Calculated properties

formula & space group & case & theory & result \\
\hline
In2 Sc3 Y3 & Pmmm & - & r²SCAN & orbital-resolved DOS at EF for Y 4d (eV⁻¹ per Y atom) 0.73; orbital-resolved DOS at EF for Sc 3d (eV⁻¹ per Sc atom) 0.97; orbital-resolved DOS at EF for In 5s (eV⁻¹ per In atom) 0.005; orbital-resolved DOS at EF for In 5p (eV⁻¹ per In atom) 0.19 \\
Cr3 Cs2 H12 K1 & Pmna & - & r²SCAN & B0 25 GPa \\
Cu2 Ge1 Mn1 S4 & I-42m & temp. 600 K & r²SCAN & median MFP of heat-carrying phonons 51 nm; median vg of heat-carrying phonons 2.5 km s⁻¹; median τph (heat carriers) 19 ps \\
C3 Li4 & C2/m & - & r2SCAN+rVV10 & calculated minimum direct band gap 2.44 eV \\
Mo3 Ta1 & Immm & - & r²SCAN & V/N 16.1 Å³ per atom \\
Zn0.4375Cd0.5Mg0.0625S0.125Te0.875/Hg0.25Cd0.625Mg0.125Se0.625Te0.375 heterostructure, coherently strained to (110)-oriented GaSb & - & - & HSE06 with spin–orbit coupling & conduction band offset of Hg0.25Cd0.625Mg0.125Se0.625Te0.375 with respect to Zn0.4375Cd0.5Mg0.0625S0.125Te0.875 -0.677 eV; valence band offset of Zn0.4375Cd0.5Mg0.0625S0.125Te0.875 with respect to Hg0.25Cd0.625Mg0.125Se0.625Te0.375 0.173 eV; calculated bandgap of Zn0.4375Cd0.5Mg0.0625S0.125Te0.875 1.393 eV; calculated bandgap of Hg0.25Cd0.625Mg0.125Se0.625Te0.375 0.889 eV \\
HfS3 & Cmcm & - & r2SCAN+rVV10 & axial strain εa (%) at a volume strain of 1% 0.24; percentage b-axis strain at 1% volumetric strain 0.64; per cent change in c-axis length for a unit-cell volume change of 1 per cent 0.12 \\
BaMgAl & I4/mmm & - & r²SCAN & imaginary part of the dielectric constant due to interband transitions at 3 eV 8.9; imaginary part of the dielectric constant due to interband transitions at 5 eV 3.6 \\
Ac1 H1 Ru1 Si1 & P4/nmm & - & r²SCAN & orbital-resolved DOS at EF for Ac 6d (eV⁻¹ per Ac atom) 0.34; orbital-resolved DOS at EF for Ac 5f (eV⁻¹ per Ac atom) 0.071; orbital-resolved DOS at EF for Ru 4d (eV⁻¹ per Ru atom) 0.30; orbital-resolved DOS at EF for Si 3p (eV⁻¹ per Si atom) 0.21; orbital-resolved DOS at EF for H 1s (eV⁻¹ per H atom) 0.022 \\
Br6 Cr1 Cs2 Na1 & P-3m1 & - & r2SCAN+U+rVV10 & average partial charge on cesium by Bader partitioning 0.86 e; average partial charge on sodium by Bader partitioning 0.86 e; average partial charge on chromium by Bader partitioning 1.49 e; average partial charge on bromine by Bader partitioning -0.68 e \\
Pt5 Rh1 & C2/m & +3.6% uniaxial strain parallel to [100] & HSE & calculated Eg 0.00 eV \\
Y2Co2SnSiC & Cm & - & r²SCAN & orbital-resolved DOS at EF for Y 4d (eV⁻¹ per Y atom) 0.58; orbital-resolved DOS at EF for Co 3d (eV⁻¹ per Co atom) 0.71; orbital-resolved DOS at EF for Sn 5s (eV⁻¹ per Sn atom) 0.014; orbital-resolved DOS at EF for Sn 5p (eV⁻¹ per Sn atom) 0.25; orbital-resolved DOS at EF for Si 3p (eV⁻¹ per Si atom) 0.21; orbital-resolved DOS at EF for C 2p (eV⁻¹ per C atom) 0.23 \\